Calculated properties

| crystal | space group | case | functional | result |
|---|---|---|---|---|
| tetragonal GaMgPt2 | P4/mmm | in the Pt2AgGa lattice | DFT-r2SCAN | phonon-limited in-plane resistivity ρ_ab at 300 K 5.958 μΩ cm; c-axis electron-phonon resistivity at 300 K 5.470 μΩ cm; electron-phonon coupling constant λ 0.248; conduction-electron mean free path at 300 K 28.05 nm |
| trigonal GaAl2In3Sb6 | P31m | (0001) biaxial strain, ε = -0.75% | DFT-PBEsol | softest optical mode frequency at q = 0 (negative if unstable) 31.82 cm-1 |
| Pt2Sc2O7 | Fd-3m | neutral O vacancy, site 48f at 0.35 0.12 0.12, O-rich | DFT-r2SCAN | formation energy of the unrelaxed defect 3.64 eV; ΔM_tot 0.0 μ_B |
| triclinic Li3Cr2C2O14P2 | P1 | - | r2SCAN+U | density of states effective mass for electrons 5.1 mₑ; effective density of states for electrons at T = 300 K 2.9e+20 cm^-3; ΔE to next CB (same spin) 2.69 eV; exchange splitting between the conduction band minima of the two spin channels 2.91 eV; hole effective mass 12 mₑ; density of states effective mass of holes 7.1 mₑ |
| CdSeO4·H2O | P21/c | electrons | HSE06 + SOC | Seebeck coefficient α for a doping density of 1e+18/cm³ at 600 K -476 μV K⁻¹; Seebeck coefficient α for a doping density of 1e+19/cm³ at 600 K -281 μV K⁻¹; Seebeck coefficient α for a doping density of 1e+20/cm³ at 600 K -112 μV K⁻¹ |
| TaCo2Al2 | Fmmm | - | DFT-HSE06 | atomic volume 14.0 Å³/atom |
| Mg3Zn3SnO8 | C2/m | - | DFT-HSE06 | CBM effective mass 0.28 mₑ |
| monoclinic UAgTl2Se4 | P2/m | - | r2SCAN+rVV10 | CBM effective mass 3.80 mₑ |
| BiAs3S6 | P21/m | sheet, 1 layer | optB86b-vdW | surface electron affinity 4.61 eV |
| Ta4Mn | I4/m | (110) surface, 5.1 Å film | DFT-PBEsol | surface energy per unit area 3.02 J/m² |
| rhombohedral CaLi4P2 | R-3m | - | r2SCAN + SOC | SOC-corrected r2SCAN band gap 1.46 eV |
| EuCuSF | P4/nmm | - | DFT-r2SCAN | mean vibrational wavenumber of the Eu sublattice 102 cm-1; mean vibrational wavenumber of the Cu sublattice 91 cm-1; mean vibrational wavenumber of the S sublattice 220 cm-1; mean vibrational wavenumber of the F sublattice 268 cm-1 |